DFT results

| Formula | Space group | System | measured | Theory | Remark | Result |
|---|---|---|---|---|---|---|
| CaPt<sub>2</sub>AlSn intermetallic | No. 129 | uniaxial strain ∥ [110]: +2%, transverse dimensions constant | - | r2SCAN meta-GGA | - | density of states within about 0.2 eV of the Fermi level 0.533 states/eV per atom; energy relative to the unstrained cell 2.337 meV/atom; uniaxial stress, positive in tension 1.920 GPa |
| dysprosium iridium silicide DyIrSi<sub>3</sub> | No. 107 | uniaxial strain ∥ [100]: +2%, transverse dimensions constant | unstrained DyIrSi3 (I4mm): ordered moment 8.7 μB (for Dy, average moment, incommensurate modulated structure, 161Dy Mossbauer) | HSE06 hybrid DFT | - | density of states within about 0.2 eV of the Fermi level 0.218 states/eV per atom; spin polarisation near the Fermi level -1.53 %; largest spin moment on one atom 5.027 μB |
| In2CuTiS4 | Amm2 | - | - | DFT-LDA | - | density of states within about 0.2 eV of the Fermi level 0.518 states/eV per atom |
| α-Sn | Fd-3m | +3% shear strain between [001] and [110] | - | rev-vdW-DF2 | - | density of states within about 0.2 eV of the Fermi level 0.094 states/eV per atom; energy relative to the unstrained cell 1.998 meV/atom; shear stress 0.640 GPa |
| Ta8Pt | I4/mmm | - | - | r2SCAN meta-GGA | - | density of states within about 0.2 eV of the Fermi level 0.672 states/eV per atom |
| CaCdGa<sub>3</sub> intermetallic | No. 119 | - | - | HSE06 hybrid DFT | - | density of states within about 0.2 eV of the Fermi level 0.173 states/eV per atom |
| PtAgCu<sub>6</sub> intermetallic | No. 123 | - | - | HSE06 hybrid DFT | - | density of states within about 0.2 eV of the Fermi level 0.172 states/eV per atom |
| La<sub>2</sub>Cu<sub>6</sub>Al intermetallic | No. 164 | - | - | r2SCAN meta-GGA | - | density of states within about 0.2 eV of the Fermi level 0.513 states/eV per atom |
| MnRh<sub>2</sub>Ga intermetallic | No. 225 | uniaxial strain ∥ [001]: +1.5%, transverse dimensions constant | - | HSE06 hybrid DFT | - | density of states within about 0.2 eV of the Fermi level 0.261 states/eV per atom; spin polarisation near the Fermi level -0.04 %; largest spin moment on one atom 4.242 μB; energy relative to the unstrained cell 2.696 meV/atom; uniaxial stress, positive in tension 4.058 GPa |
| scandium niobium boride ScNbB<sub>3</sub> | No. 63 | - | - | optPBE-vdW | - | density of states within about 0.2 eV of the Fermi level 0.299 states/eV per atom |
| Ga4S4TeSe | Cm | on the lattice of Al4S4TeSe | - | rev-vdW-DF2 | - | density of states within about 0.2 eV of the Fermi level 0.179 states/eV per atom |
| Ba3 Ge1 N1 | No. 221 | - | - | vdW-DF2 | - | density of states within about 0.2 eV of the Fermi level 1.525 states/eV per atom; shear modulus (Hill average) 14.04 GPa; Young's modulus (Hill average) 36.74 GPa; elastic constant C11 45.33 GPa; elastic constant C12 25.14 GPa; elastic constant C44 17.52 GPa |
| C1 Hf2 Mo2 N2 | No. 44 | - | - | DFT (PBEsol) | - | density of states within about 0.2 eV of the Fermi level 0.475 states/eV per atom; shear modulus (Hill average) 136.5 GPa; Young's modulus (Hill average) 350.1 GPa; Poisson's ratio (Hill average) 0.282; longitudinal speed of sound in a polycrystal 6.221 km/s; transverse speed of sound in a polycrystal 3.427 km/s |
| LaRuBN | P4/nmm | - | - | DFT-LDA | - | density of states within about 0.2 eV of the Fermi level 0.419 states/eV per atom |
| RuNi<sub>2</sub>Cu<sub>2</sub> intermetallic | No. 44 | - | - | SCAN+rVV10 | - | density of states within about 0.2 eV of the Fermi level 1.081 states/eV per atom |
| O1 P2 Ti6 | No. 12 | - | - | HISS | - | density of states within about 0.2 eV of the Fermi level 0.375 states/eV per atom |
| ruthenium iodide RuI<sub>3</sub> | No. 193 | - | - | r2SCAN+rVV10 | - | density of states within about 0.2 eV of the Fermi level 0.963 states/eV per atom |
| Ti<sub>3</sub>Au<sub>2</sub> intermetallic | No. 139 | - | - | r2SCAN meta-GGA | - | density of states within about 0.2 eV of the Fermi level 1.174 states/eV per atom |
| MoSi2-type Au<sub>2</sub>Al | No. 139 | - | - | DFT (PBEsol) | - | density of states within about 0.2 eV of the Fermi level 0.238 states/eV per atom; mean Fermi velocity 11.50 10⁵ m/s |
| HfPd<sub>2</sub>In intermetallic | - | slab model of the (110) surface, ca. 10 Å thick, outermost indium exchanged for tin | - | mTASK | - | density of states within about 0.2 eV of the Fermi level 0.422 states/eV per atom |
| Sc2TiZnN | P4/mmm | -4.5% uniaxial strain along [001] | - | DFT (PBEsol) | - | density of states within about 0.2 eV of the Fermi level 0.677 states/eV per atom; energy relative to the unstrained cell 30.23 meV/atom; uniaxial stress, positive in tension -14.03 GPa |
| Pt<sub>2</sub>AgGa<sub>2</sub> intermetallic | No. 127 | (101) surface plane, 10.5 Å thick film | - | HSE06 hybrid DFT | - | density of states within about 0.2 eV of the Fermi level 0.274 states/eV per atom |
| NbAu<sub>2</sub> intermetallic | No. 191 | biaxially strained by -1.5% in the (11-20) plane | - | vdW-DF3-opt2 | - | density of states within about 0.2 eV of the Fermi level 0.327 states/eV per atom |
| iron phosphide FeP | No. 63 | - | - | DFT (PBEsol) | - | density of states within about 0.2 eV of the Fermi level 0.655 states/eV per atom; mean Fermi velocity 3.511 10⁵ m/s |
| La<sub>2</sub>Pt<sub>3</sub>Hg<sub>3</sub> intermetallic | No. 38 | - | - | optB88-vdW | - | density of states within about 0.2 eV of the Fermi level 0.508 states/eV per atom |
| C15 TiCo<sub>2</sub> | - | under +3.6% shear between [001] and [110] | - | DFT (PBEsol) | - | density of states within about 0.2 eV of the Fermi level 1.387 states/eV per atom; energy relative to the unstrained cell 6.746 meV/atom; shear stress 5.089 GPa |
| Nb2W8Mo | C2/m | (001) surface, 20.5 Å film | - | DFT (PBEsol) | - | density of states within about 0.2 eV of the Fermi level 0.613 states/eV per atom |
| Pd<sub>3</sub>In intermetallic | No. 221 | biaxially strained by -0.75% in the (111) plane | - | HSE06 hybrid DFT | doubtful: the k-mesh, or the interpolation on it, may be too coarse | density of states within about 0.2 eV of the Fermi level 0.489 states/eV per atom |
| 1T-ZrTe<sub>2</sub> | - | under uniaxial strain of -2% in the [11-20] direction | - | r2SCAN meta-GGA | - | density of states within about 0.2 eV of the Fermi level 0.246 states/eV per atom; mean Fermi velocity 4.253 10⁵ m/s |
| barium rhodium cobalt phosphide BaRhCoP<sub>2</sub> | No. 119 | - | - | r2SCAN+rVV10 | - | density of states within about 0.2 eV of the Fermi level 0.784 states/eV per atom |
| iron iridium rhodium germanide FeIrRhGe | No. 216 | - | - | PBEsol+SOC | - | density of states within about 0.2 eV of the Fermi level 1.288 states/eV per atom; largest spin moment on one atom 2.880 μB; largest orbital moment on one atom, in size 0.081 μB |
| La<sub>6</sub>Cd<sub>3</sub>In intermetallic | No. 25 | cell parameters taken from La<sub>6</sub>Tl<sub>3</sub>In | - | vdW-DF-cx | doubtful | density of states within about 0.2 eV of the Fermi level 1.329 states/eV per atom |